La₂Rh₄Sb₃ [Cmce] by r²SCAN → magnetic moment per formula unit 0.00 μB
VCo₂Ge [I4/mmm] by r²SCAN+rVV10 (remark: another spin order may be lower) → magnetic moment per formula unit 3.0 μB
Ge2Te [R-3m] by r²SCAN+rVV10 → magnetic moment per formula unit 0.00 μB
LiBe₂InTe₄ [I-4] by HSE → total spin moment 0.00 μB/formula unit
Zr₄Al₃ [P6/mmm] by r²SCAN → magnetic moment per formula unit 0.00 μB
Ge₅Se₄S [R3m] by r²SCAN+rVV10 → total spin moment per formula unit 0.00 μB
ZrTiPbO2 [Cmcm] by HSE (remark: another spin order may be lower) → net moment per formula unit 1.25 μB
Co₃CuAl₂ [P4mm] by BEEF-vdW (remark: another spin order may be lower) → magnetic moment 2.57 μB per formula unit
Cu2Ge2Te3 [R-3m] by r²SCAN → total magnetic moment per formula unit 0.00 μB
Ir₃Si₇ [Im-3m] by r²SCAN → net moment 0.00 μB/formula unit
Ni2SnGe [Pbcm] by r²SCAN → total magnetic moment per formula unit 0.00 μB
Ru₃As₂ [P6₃/mmc] by r²SCAN+rVV10 → net moment 0.00 μB/formula unit
CrPt4 [P-1] by MGGAC → M_tot per f.u. 0.00 μ_B
ZrNi8Zn5Ga2Al2 [Amm2] by r²SCAN (remark: the magnetic order is undecided) → magnetic moment per formula unit 0.91 μB
Re₂N [P6₃/mmc] by GGA-PBEsol → net moment per formula unit 0.00 μB
B2H6 [Cmce] by r²SCAN+D4 → magnetic moment per formula unit 0.00 μB
Y₄Cu₃WO₁₂ [P2₁2₁2] by r²SCAN+U (remark: the magnetic order is undecided) → magnetic moment 1.0 μB per formula unit
U₂Ru₃Si₅ [C2/c] by r²SCAN → net moment 0.00 μB/formula unit
MnFe₅P [P4/mmm] by HSE (remark: doubtful: the cell isn't fully relaxed; another spin order may be lower) → magnetic moment 19.25 μB/formula unit
PdFeCo₃Ni₃ [P4mm] by LDA (remark: another spin order may be lower) → net moment 9.93 μB/formula unit
MnMoBO₄ [P2₁] by HSE → net magnetic moment 0.00 μB per formula unit
Ti₅Cu₈Zn₃ [Pm-3m] by r²SCAN → magnetic moment per formula unit 3.34 μB
ZrRh₃Ga₂ [P-3m1] by r²SCAN → magnetic moment 0.00 μB/formula unit
Cs2RbCr2F9 [P63/mmc] by r²SCAN → net moment per formula unit 0.00 μB
Ta₂VSnSe₈ [P3m1] by TM (remark: another spin order may be lower) → total magnetic moment 1.13 μB per formula unit
SbVS₄ [P-6m2] by LDA → total magnetic moment 0.41 μB/formula unit
Ba2Ir2S5 [P2/c] by r²SCAN → total magnetic moment per formula unit 0.00 μB
MnGe₄ [Fmmm] by MVS → total magnetic moment 0.01 μB per formula unit
Tl₂RuO₄ [Pnma] by r²SCAN+U → net magnetic moment 0.00 μB per formula unit
TaAlSi [Fdd2] by r²SCAN → total magnetic moment 0.00 μB per formula unit
CuCl₂ [I4₁/a] by r²SCAN+U → net magnetic moment 1.00 μB per formula unit
RhNbO4 [I41md] by HSE → total spin moment 0.00 μB per formula unit